Computed values

| formula | space group | case | method | remark | result |
|---|---|---|---|---|---|
| BSe (boron monoselenide) | R3m | - | optB88-vdW | - | formation energy from the elements -0.15 eV/atom |
| ordered In0.5Al0.5P | P3m1 | (0001) plane strained biaxially by -1.6% | PBEsol | - | unit-cell edge length a 3.935 Å; unit cell dimension c 6.645 Å; ρ_calc 3.797 g/cc; nearest-neighbor distance averaged over all atoms 2.398 Å; shortest In–neighbor distance in the first coordination shell 2.482 Å; first-shell In bond distance (max.) 2.541 Å |
| TiSiO4 (titanium orthosilicate) | Cmmm | keeping the GeSiO4 lattice | PBE | doubtful | average high-frequency dielectric constant 5.618; zero-frequency electronic refractive index (directional average) 2.370 |
| Bi2TaNbSe8 | - | sheet | WC | doubtful: the cell and its end members may not have kept one structure | enthalpy of mixing from the two-dimensional end members BiTaSe4 and BiNbSe4 of the same structure type -0.393 meV/atom |